Calculated properties

Crystal; Symmetry; Theory; ⟨q_Bader⟩(Ta) [e]; ⟨q_Bader⟩(Mo) [e]
monoclinic Ta4Mo3; C2/m, #12; r²SCAN; 0.39; -0.52